Simulation summary

According to r²SCAN+U+rVV10, Na2CuPdBr6 (P21/c) has an energy above the ground-state hull of 39 meV per atom and a D$_{calc}$ of 4.78 g/cc.
According to r2SCAN, SSnZr$_{3}$ (Pnma, orthorhombic) has a Zr 4d partial density of states at the Fermi level per eV per Zr atom of 0.58, a Sn 5s partial density of states at the Fermi level per eV per Sn atom of 0.007, a Sn 5p partial density of states at the Fermi level per eV per Sn atom of 0.074 and a S 3p partial density of states at the Fermi level per eV per S atom of 0.054.
At the PBEsol level, Co$_{6}$Sn$_{3}$TiZr$_{2}$ (Immm, orthorhombic) shows a lowest q = 0 optical phonon frequency ν$_{opt}$ (minus sign if imaginary) of 97.64 cm^-1.
According to r2SCAN, BaMg$_{9}$Zn$_{3}$ (C2/m, monoclinic) has a computed electronic band gap of 0.00 eV.